Calculated properties

Q: What does HSE give for Cu2Al6O17B4 (Cm)?
A: The volume of the conventional unit cell is 635.1 Å³ and the number of formula units Z is 2.

Q: What does r²SCAN give for CuNiLaCa (Amm2)?
A: The unit-cell volume (Z = 2) is 185.9 Å³.

Task: estimate the r2SCAN+rVV10 result for NbSrO3 (R-3m).
Answer: unit cell volume (hexagonal axes, Z = 3) 195.9 Å³

Task: estimate the SevenNet-0 (machine-learned potential) result for GaPt2Zr (P42/mmc).
Answer: cell volume V 272.7 Å³, number of atoms in the cell 16 and volume per atom 17.04 Å³

Q: What does GGA-PBE give for tetragonal WSi2 (I4/mmm)?
A: The volume of the conventional unit cell (6 atoms) is 82.02 Å³ and the volume per atom is 13.67 Å³.

Q: What does r²SCAN give for Eu2SeF2 (I4/mmm)?
A: The conventional cell volume is 199.7 Å³ and the number of atoms in the cell is 10.

Q: What does r²SCAN give for BiCaSr2O6 (C2/m)?
A: The unit cell volume (Z = 2) is 305.6 Å³ and the volume per atom is 15.28 Å³.

Q: What does r2SCAN+rVV10 give for NbTaCu6Te8 (P-4m2)?
A: The unit-cell volume is 411.2 Å³ and the number of formula units Z is 1.

Q: What does r²SCAN give for Sn2Cu6Ca (P4/mmm)?
A: The unit-cell volume (9 atoms) is 152.3 Å³.

Task: estimate the GGA-PBEsol result for purple gold (Al2Au).
Answer: unit cell volume (Z = 4) 215.9 Å³

Task: estimate the r2SCAN+rVV10 result for Ni5Ti (Cmmm).
Answer: unit cell volume (12 atoms) 131.6 Å³

Q: What does r²SCAN give for Au2TlKI4 (I222)?
A: The unit-cell volume (Z = 2) is 631.2 Å³.

Task: estimate the r2SCAN+U result for MoAgF6 (P42/mcm).
Answer: unit cell volume 229.3 Å³ and number of atoms in the cell 16

Q: What does r²SCAN give for YBaKB6O12 (R3)?
A: The unit cell volume (hexagonal axes, Z = 3) is 786.9 Å³.

Q: What does BEEF-vdW give for Sn2ZrSe6 (C2/m) (remark: doubtful: it relaxed to a cell whose proportions differ from the given one's by over 8%)?
A: The volume of the unit cell is 530.3 Å³ and the number of formula units Z is 2.

Task: estimate the DFT-LDA result for CaC2-II.
Answer: volume of the unit cell (Z = 4) 179.4 Å³

Task: estimate the HSE result for SnS2 (Fd-3m).
Answer: conventional cell volume 1130 Å³ and number of formula units Z 16

Q: What does GGA-PBE give for NiPt2CoSi4 (Pm)?
A: The cell volume V (Z = 1) is 109.7 Å³.

Q: What does DFT-LDA give for Bi2Te3-type In2Te3?
A: The cell volume (hexagonal axes, 15 atoms) is 430.7 Å³.

Q: What does SevenNet-l3i5 (machine-learned potential) give for ZnMgO2 (Pm)?
A: The conventional cell volume is 148.0 Å³, the number of formula units Z is 3 and the volume per atom is 12.34 Å³.

Q: What does GGA-PBEsol give for CdTiO3 (Pnma)?
A: The conventional cell volume is 217.5 Å³ and the number of formula units Z is 4.

Q: What does r²SCAN give for NbHf4N5 (I4/m)?
A: The unit cell volume is 229.0 Å³ and the number of atoms in the cell is 20.

Q: What does r²SCAN give for BaCu2(AsO4)2 (P-1)?
A: The conventional cell volume (Z = 1) is 192.3 Å³.

Task: estimate the r²SCAN result for InZn3CuS5 (P1).
Answer: conventional cell volume (20 atoms) 404.4 Å³ and volume per atom 20.22 Å³